Computed values

Crystal	Symmetry	Theory	Result
rhombohedral S$_{8}$ScSr$_{3}$Y$_{3}$	#166	r2SCAN meta-GGA	nearest neighbours (Sc–S) 2.66 Å; nearest neighbours (Y–S) 2.76 Å; nearest neighbours (Sr–S) 2.94 Å
trigonal BaCa$_{2}$Cs$_{3}$I$_{9}$	#164	r²SCAN+rVV10	nearest neighbours (Ca–I) 3.04 Å; nearest neighbours (Ba–I) 3.32 Å; nearest neighbours (Cs–I) 4.16 Å